DFT results

compound  space group  method  remark  result
Cs2AuBi  Cmcm  DFT-r2SCAN  -  cell volume V 714.5 Å³; number of atoms in the cell 16
DyAl3  Pm-3m  DFT-r2SCAN  -  cell volume V 75.80 Å³; number of atoms in the cell 4; volume per atom 18.95 Å³
rhombohedral Ga$_{8}$NAs$_{7}$  R3  DFT-r2SCAN  -  conventional cell volume (hexagonal axes, 48 atoms) 939.9 Å³
triclinic C$_{30}$H$_{36}$Br$_{2}$N$_{2}$O$_{4}$  P-1  HSE06+D3  -  unit cell volume (74 atoms) 692.0 Å³; volume per atom 9.351 Å³
MgAl3  Pm-3m  SCAN  -  conventional cell volume 69.21 Å³; number of atoms in the cell 4
monoclinic Sr$_{3}$Au$_{4}$Sn$_{7}$  C2/m  DFT-r2SCAN  -  volume of the conventional unit cell 720.2 Å³; number of formula units Z 2
rhombohedral Sb$_{3}$Se$_{2}$  R-3m  r2SCAN+rVV10  -  unit cell volume (hexagonal axes) 415.7 Å³; number of formula units Z 3
tetragonal Zr$_{2}$HfGeO$_{8}$  I-4  DFT-PBEsol  -  cell volume 259.0 Å³; number of formula units Z 2; volume per atom 10.79 Å³
Cd5S2Se2Te  I-4m2  optB88-vdW  -  volume of the unit cell (20 atoms) 586.4 Å³
triclinic TaNbAgCl$_{12}$  P1  r2SCAN+D3(BJ)  -  cell volume V (15 atoms) 378.8 Å³
rhombohedral SnGeN$_{2}$  R-3m  DFT-r2SCAN  -  cell volume (hexagonal axes) 162.9 Å³; number of atoms in the cell 12
tetragonal Co$_{3}$Ni  P4/mmm  DFT-r2SCAN  -  conventional cell volume (4 atoms) 43.44 Å³
LaScN2  C2/m, no. 12  DFT-r2SCAN  -  cell volume V (16 atoms) 240.0 Å³
hexagonal Pt$_{2}$GaSb  P-6m2  r2SCAN+rVV10  -  volume of the conventional unit cell 74.56 Å³; number of atoms in the cell 4
K2P2S6  Immm  DFT-r2SCAN  -  cell volume 530.8 Å³; number of formula units Z 2
KAuSe  Cmcm  r2SCAN+rVV10  -  volume of the unit cell 342.7 Å³; number of atoms in the cell 12
BaSr3Se3Te  Pmmm  DFT-r2SCAN  -  unit cell volume 272.8 Å³; number of formula units Z 1
zircon-type LuVO4  I41/amd  DFT-r2SCAN  -  unit cell volume (24 atoms) 307.9 Å³
rhombohedral CoSnCl$_{6}$  R-3  N12  -  unit-cell volume (hexagonal axes) 546.2 Å³; number of formula units Z 3
trigonal GeBiIn$_{3}$Te$_{7}$  P3m1  rVV10  -  cell volume (12 atoms) 390.9 Å³
trigonal LiYbMn$_{2}$P$_{2}$  P-3m1  DFT-r2SCAN  not the ground state; doubtful  unit cell volume 82.15 Å³; number of formula units Z 1
GeSi9  R3m  GFN1-xTB (tight binding)  -  unit cell volume (hexagonal axes) 665.7 Å³; number of atoms in the cell 30
tetragonal GeO$_{2}$  I4/m  DFT-r2SCAN  -  unit cell volume (Z = 8) 272.4 Å³
TaCoSi  P-42m  r2SCAN+rVV10  -  unit-cell volume 179.2 Å³; number of formula units Z 4; volume per atom 14.93 Å³
orthorhombic RbGeCl$_{3}$  Pmn2$_{1}$  DFT-HSE06  -  volume of the unit cell 312.9 Å³; number of formula units Z 2
NaAgPtF6  P312  DFT-r2SCAN  -  unit cell volume (Z = 1) 134.6 Å³
AgSbKr2Cl6  Fm-3m  DFT-r2SCAN  -  unit cell volume 1110 Å³; number of formula units Z 4
orthorhombic CaCoOS  Cmc2$_{1}$  MACE-MPA-0 (machine-learned potential)  -  unit cell volume (Z = 4) 270.5 Å³
Ba3CaP2Br2  Cm  r2SCAN+rVV10  -  conventional cell volume 548.5 Å³; number of formula units Z 2; volume per atom 34.28 Å³
Zr2Ti  Pnma  DFT-r2SCAN  -  unit-cell volume (Z = 4) 257.9 Å³
orthorhombic La$_{3}$Al$_{2}$  Immm  SG4  -  unit cell volume (Z = 2) 278.2 Å³; volume per atom 27.82 Å³
rhombohedral AuAg  R-3m  MS2  -  cell volume (hexagonal axes) 100.8 Å³; number of atoms in the cell 6